First-principles data

Be1 S2 Zn1 (Pmc2₁) / r2SCAN meta-GGA / single-crystal elastic constant C11: 150 GPa / single-crystal elastic constant C12: 57.3 GPa / single-crystal elastic constant C13: 40.9 GPa / single-crystal elastic constant C22: 159 GPa / single-crystal elastic constant C23: 44.9 GPa / single-crystal elastic constant C33: 187 GPa